First-principles data

DFT-r2SCAN predicts that W2CuAl5 (P4/mmm) has a compression modulus of 168 GPa.

DFT-r2SCAN gives UIr2Si2 (I4/mmm) a U-6d N(EF) per eV per U atom of 0.39, a U-5f N(EF) per eV per U atom of 0.72, an Ir-5d N(EF) per eV per Ir atom of 0.23 and a Si-3p N(EF) per eV per Si atom of 0.10.

r2SCAN with HSE06 band edges gives Si_Ga in ZnGa4As4S (R3m) (site 3a at 0 0 0.6) a (+/0) defect level above the top of the valence band of 1.42 eV and a (+/0) defect level below the bottom of the conduction band of 0.01 eV.

DFT-r2SCAN predicts that Ba2Pd6AuP (C2/m) has a N(EF) including spin-orbit coupling of 0.29 per eV per atom.

DFT-r2SCAN predicts that CaYbH2Cl2 (P4mm) has a 1D u_rms(Ca) at 0 K of 0.052 Å, a 1D u_rms(Yb) at 0 K of 0.036 Å, a 1D u_rms(H) at 0 K of 0.134 Å and a 1D u_rms(Cl) at 0 K of 0.056 Å.

r2SCAN+rVV10 predicts that C3H4N3ORbS3 (P-1) has a density-of-states mass of conduction electrons of 4.1 mₑ, a Nc at 300 K of 2.1e+20 per cm³, an energy distance from the lowest conduction band to the next of 0.18 eV, an effective hole mass of 6.1 mₑ, a valence band DOS mass of 4.8 mₑ and an effective valence band density of states (300 K) of 2.6e+20 per cm³.

r2SCAN+rVV10 predicts that InSbTe2 (R3m) has a volume of 33 A^3/atom.

r2SCAN+SOC predicts that electrons in the conduction band of MgHgZn2S4 (I-42m) has a largest ratio of power factor to scattering time at 300 K of 1.8 ×10¹⁰ W/(m K² s), a largest ratio of power factor to scattering time at 600 K of 5.0 ×10¹⁰ W/(m K² s) and a largest ratio of power factor to scattering time at 900 K of 8.8 ×10¹⁰ W/(m K² s).

r2SCAN+rVV10 predicts that rhombohedral SnTe (at 300 K) (remark: These force constants put the top of the spectrum at 143 cm⁻¹, where frozen waves give 133, so the fit is doubtful) has a κL along a in a single 100 nm grain of 2.3 W/m-K, a κL along b in a single 100 nm grain of 2.3 W/m-K and a κL ∥ c (within one 100 nm grain) of 2.2 W/m-K.

DFT-r2SCAN predicts that Lu2Au2In (P4/mbm) has a Lu-5d N(EF) per eV per Lu atom of 0.67, a Lu-4f N(EF) per eV per Lu atom of 0.002, an Au-5d N(EF) per eV per Au atom of 0.061, an In-5s N(EF) per eV per In atom of 0.035 and an In-5p N(EF) per eV per In atom of 0.37.

r2SCAN with HSE06 band edges gives Pr_Na in Na5Hf2F13 (C2/m) (site 2a at 0 0 0) a ZPL energy for hole capture by the +1 charge state of 7.07 eV, a lattice relaxation energy for hole capture by the +1 charge state of 1.87 eV, an average phonon energy for hole capture in charge state +1 of 42 meV, a Huang–Rhys factor (lower bound) for hole capture in the +1 charge state of 45.0, a classical activation energy for non-radiative capture of a hole by the defect with charge +1 of 3.59 eV and an emission peak energy for radiative hole capture in charge state +1 of 5.19 eV.

DFT-r2SCAN predicts that BaSrH3Br (P3m1) has a hull distance of 29 meV per atom, a cohesion energy of 3.17 eV/atom and a crystallographic density Dx of 4.26 g cm⁻³.